Simulation summary

formula, space group, method, result
rhombohedral ordered InTe0.5Se0.5, "R3m, rhombohedral", PBE+D3(BJ)+SOC, "unit cell volume (hexagonal axes, 12 atoms) 385.5 Å³"
monoclinic BaAgSbSe3, "P21/m, monoclinic", SevenNet-l3i5 (machine-learned potential), unit cell volume (Z = 2) 345.6 Å³; volume per atom 28.80 Å³